- Ca2Fe2O5 (Ima2): r2SCAN+U minimum Fe–O interatomic distance 1.85 Å, minimum Ca–O interatomic distance 2.31 Å
- BiIn3Sb2Te9 (Cm), sheet, 1 layer: rVV10 cleavage energy 0.4 J m-2
- C5H3N3O2 (P21/c): r2SCAN+rVV10 electron effective mass m* 2.10 m_0
- La4Si2O7Se3 (I41/amd): r2SCAN distance to the convex hull 0.0 meV per atom, cohesive energy Ec 6.44 eV per atom, ρ_calc 5.71 g/cc [expt.: density = 5.753 g/cm³ (tetragonal, calculated from X-ray cell)]
- NH4Zn(NH3)PO4 (P21/c): r2SCAN+rVV10 average Bader volume of Zn 11.2 Å³, average Bader volume of P 2.8 Å³, average Bader volume of O 16.2 Å³, average Bader volume of N 15.5 Å³, average Bader volume of H 2.7 Å³
- Li8N2Po (I41md): r2SCAN shifted to the HSE06 gap refractive index in the long-wavelength limit 2.41, optical permittivity ε_opt 5.82, optical constant n at 589 nm 2.61, long-wavelength birefringence 0.009, birefringence Δn at 589 nm 0.018, constringence 8.4
- SbO2IF8 (P21/c), under 2 GPa: DD-PBE0 computed lowest direct bandgap 7.225 eV
- Cr2Ti4O11 (P-1): r2SCAN+U separation of the two highest valence bands in the VBM spin channel 0.24 eV